Simulation summary

1. TlMn2SbCl8 (space group C2/m): r2SCAN+U+rVV10 conduction-band effective mass along b 0.58 m₀, electron effective mass at 10° from the c axis 0.91 m₀, CB effective mass me* at 10° from the a* direction 3.5 m₀
2. LaAlHfOx glass (La:Al:Hf = 43:37:20): r2SCAN+rVV10 (remark: a learned potential made the glass) high-frequency dielectric constant 3.72, static dielectric constant 18.3
3. nickelous oxide (NiO) (space group Fm-3m), transition: Néel: HSE06 fit to orders, Monte Carlo Néel temperature from HSE06 energy mapping 317 K [experimental value: Néel temperature = 523 K (approximate)]
4. Ca2Pt2Au (space group Immm): r²SCAN plasma energy 4.32 eV, RMS Fermi velocity 6.68 ×10⁵ m/s, ρ0 × λ 19.3 ×10⁻¹⁶ Ω m², min. plasma freq. 3.59 eV, plasma frequency along the direction where it is highest 5.12 eV, product of resistivity and electron mean free path along the most favourable axis 14.9 ×10⁻¹⁶ Ω m²
5. Mg2Au8Sn (space group Immm): r²SCAN real part of the dielectric function at 633 nm -17, ε2 at 633 nm 19
6. Cu2ZnSiTe2S2 (space group C2): r²SCAN first-order pressure coefficient of the electronic gap 61.4 meV/GPa, computed volume deformation potential of the band gap aV -4.25 eV, computed volume deformation potential of the minimum direct band gap -4.25 eV, bulk modulus under hydrostatic loading 69.3 GPa
7. Ti3Mn (space group Immm), pressurized to 6 GPa: PET-OMAD-S (machine-learned potential) frequency of the lowest Γ-point optical mode (negative values denote imaginary frequencies) 168.4 cm-1
8. α-mercury(II) sulfide, carriers: holes, per-atom: 0.05: r²SCAN r2SCAN Tc for p-type doping of 0.05 holes per atom 0.0 K, r2SCAN-based critical temperature for superconductivity in anisotropic theory under p-type doping of 0.05 holes per atom 0.0 K, r2SCAN λep at a hole doping of 0.05 h⁺/atom 0.19, Allen–Dynes log-average phonon frequency (0.05 holes/atom, r2SCAN) 7.7 meV
9. MgLaNi2Sn2 (space group P-3m1): LDA density of states within about 0.2 eV of the Fermi energy 0.635 states/eV per atom
10. BaIr3Ge2 (space group P6/mmm): r²SCAN elastic modulus c11 264 GPa, elastic modulus c12 78.8 GPa, elastic modulus c13 124 GPa, elastic modulus c33 319 GPa, elastic modulus c44 83.5 GPa
11. Ba2GaMoO6 (space group I4/mmm): r2SCAN+U rms vibrational amplitude of barium along a single axis at T = 298 K 0.070 angstrom, rms vibrational amplitude of gallium along a single axis at T = 298 K 0.065 angstrom, rms vibrational amplitude of molybdenum along a single axis at T = 298 K 0.053 angstrom, rms vibrational amplitude of oxygen along a single axis at T = 298 K 0.079 angstrom
12. CuGaSnSe4 (space group I-4), hole carriers: HSE06 with spin–orbit coupling Seebeck coefficient at 600 K and a carrier concentration of 1e+18 cm⁻³ 636 uV/K, Seebeck coefficient at 600 K and a carrier concentration of 1e+19 cm⁻³ 438 uV/K, Seebeck coefficient at 600 K and a carrier concentration of 1e+20 cm⁻³ 252 uV/K, Seebeck coefficient at 600 K and a carrier concentration of 1e+21 cm⁻³ 109 uV/K
13. C8H6Br4 (space group P-1): r2SCAN+rVV10 rigidity modulus 5.4 GPa, elastic modulus 14.0 GPa, Poisson ratio (ν) 0.30, crystal density 2.74 g/cm³, bulk modulus under hydrostatic loading 11.5 GPa, universal anisotropy index A^U 1.6
14. SrMgPd (space group Pnma): r²SCAN unscreened plasma frequency 4.0 eV, vF,rms 0.62 ×10⁶ m/s, ħω_ln 12 meV, Allen–Dynes root-mean-square phonon frequency ω2 16 meV, λ⟨ω²⟩ 51 meV², phonon energy ħω where cumulative λ(ω) reaches λ/2 11 meV
15. C12H12N6O8 (space group P21/c): r2SCAN+rVV10 density of states effective mass for electrons 4.8 m₀, CB effective density of states at 300 K 2.6e+20 per cm³, gap to the next-higher conduction band 0.00 eV, hole effective mass mp* 35 m₀, mdh* 20 m₀, 300 K effective density of valence-band states NV 2.2e+21 per cm³
16. Ti3MnCu2Al3 (space group P-62m): r²SCAN distance between the nearest titanium and manganese atoms 2.41 angstrom, distance between the nearest titanium and copper atoms 2.65 angstrom, distance between the nearest copper and aluminum atoms 2.67 angstrom